Within r2SCAN meta-GGA, Cs₂LiOsO₆ (Cm) is found to have a cell volume per atom of 18.0 Å3/atom. KNO₂ (P2₁/c) was studied in r2SCAN meta-GGA, where its calculated band gap equals 2.95 eV. Ca₂Ag₂SbAs (P3m1) was studied in a learned potential, at 300 K with vibrations, on a structure that the potential relaxed and DFT didn't, where its V(300 K) from an ML potential including phonons equals 23.50 Å3/atom. SrLa₂I₆ (Fmmm) (without spin polarization) was studied in r²SCAN+rVV10, where its ρ equals 5.62 g/cm3, its cohesive energy Ec equals 3.79 eV per atom and its N(EF) equals 0.498 per eV per atom.